half-Heusler BiMgLi (F$\bar{4}$3m, No. 216) was studied in r2SCAN+rVV10, where its volume of the unit cell (12 atoms) equals 307.8 Å³.

Ni6H (P-3m1) was studied in r²SCAN, where its volume of the unit cell (Z = 2) equals 130.9 Å³.